DFT results

AlFeMnRu (F-43m); PBEsol (remark: not the ground state); unit cell volume: 192.2 Å³; number of formula units Z: 4; volume per atom: 12.02 Å³
BAsO3 (R3c); r2SCAN; unit cell volume (hexagonal axes, Z = 6): 413.1 Å³
Cs2Cu2O6SnTi (P2/c); r2SCAN+rVV10; unit cell volume: 460.1 Å³; number of atoms in the cell: 24; volume per atom: 19.17 Å³
As2Ga3InP2 (Cm); PBEsol; unit cell volume: 361.9 Å³; number of formula units Z: 2; volume per atom: 22.62 Å³
Ba2ClP (R-3m); r2SCAN; unit cell volume (hexagonal axes): 427.0 Å³; number of formula units Z: 3; volume per atom: 35.58 Å³
CuK6O8Si2 (P-1); r2SCAN; unit cell volume: 288.0 Å³; number of atoms in the cell: 17
PtCdSb (F-43m); r2SCAN; unit cell volume (Z = 4): 264.5 Å³
AgLiSe (P63/mmc); PBEsol; unit cell volume: 111.0 Å³; number of atoms in the cell: 6
CaF6He2Ti (Fm-3m); r2SCAN+D3(BJ); unit cell volume (Z = 4): 557.6 Å³
Sr3Pb2O7 (I4/mmm); r2SCAN; unit cell volume: 379.5 Å³; number of atoms in the cell: 24; volume per atom: 15.81 Å³
PtSe (P42/mmc); r2SCAN; unit cell volume: 86.60 Å³; number of atoms in the cell: 4; volume per atom: 21.65 Å³
tetragonal double perovskite GaO6SbSr2; PBE; unit cell volume: 254.0 Å³; number of formula units Z: 2
Co3Ho8Lu4Pb2 (I4/mmm); PBE; unit cell volume: 890.1 Å³; number of atoms in the cell: 34
C7H5P (Pc); rVV10; unit cell volume: 307.2 Å³; number of atoms in the cell: 26; volume per atom: 11.81 Å³
LiNd3S7Si (P63); r2SCAN; unit cell volume: 516.7 Å³; number of formula units Z: 2
ordered Na0.5Li1.5Ge (P63/mmc); r2SCAN; unit cell volume (12 atoms): 226.2 Å³
Y4RuAg3 (P4/mmm); HSE06; unit cell volume (Z = 1): 183.8 Å³
CuNaTe (P4/nmm); HSE06; unit cell volume: 137.8 Å³; number of formula units Z: 2; volume per atom: 22.97 Å³
Ag9CaSn2 (R-3m); r2SCAN; unit cell volume (hexagonal axes, Z = 3): 735.1 Å³
GeSi2 (I-4m2); GFN1-xTB (tight binding); unit cell volume: 273.0 Å³; number of atoms in the cell: 12
BiNbO6Sn2 (Amm2); r2SCAN; unit cell volume (20 atoms): 331.6 Å³
S2Se2SiSn2 (Cm); PET-OMAD-S (machine-learned potential); unit cell volume: 379.6 Å³; number of atoms in the cell: 14
SSe3SiSn (P3m1); PBE+D3(BJ); unit cell volume (6 atoms): 134.6 Å³
HfSi2O6 (C2); LDA; unit cell volume: 264.0 Å³; number of atoms in the cell: 18